Simulation summary

SevenNet-l3i5 (machine-learned potential) gives ZrPdTe2S2 [P2/m] a unit-cell volume (Z = 1) of 150.5 Å³.